Calculated properties

compound & symmetry & functional & result \\
\hline
RhCo₃ & P6₃/mmc & r²SCAN with spin–orbit coupling & orbital moments (spins along c, Co) 0.089 μB; orbital moments (spins along a, Co) 0.084 μB \\
Co3Ni2Rh & Fddd & r²SCAN with spin–orbit coupling & orbital moments (spins along b, Ni) 0.038 μB; orbital moments (spins along c, Ni) 0.045 μB \\